Simulation summary

crystal & symmetry & functional & result \\
\hline
Y3Mg2Au3 & P63/mcm & DFT-r2SCAN & 4d orbital population per Y atom (occupied states) 2.2; Y 4d-band center vs. E_F (occupied states) -2.14 eV; 5d orbital population per Au atom (occupied states) 9.6; Au 5d-band center vs. E_F (occupied states) -5.17 eV \\
Rb2MgUTe4 & P2/m & r2SCAN+rVV10 & 4p orbital population per Rb atom (occupied states) 6.0; Rb 4p-band center vs. E_F (occupied states) -11.95 eV; 6d orbital population per U atom (occupied states) 2.4; 5f orbital population per U atom (occupied states) 2.9; U 5f-band center vs. E_F (occupied states) -1.15 eV; 5s orbital population per Te atom (occupied states) 1.8 \\